With GGA-PBEsol, we obtain for MgAgAl4 (C2/m) a lowest optical phonon frequency at Γ (imaginary shown as negative) of 81.86 cm-1.
With MACE-MPA-0 (machine-learned potential), we obtain for ruthenium (ε = +3% along [0001], all other strain components zero) a lowest optical phonon frequency at Γ (imaginary shown as negative) of 143.6 cm-1.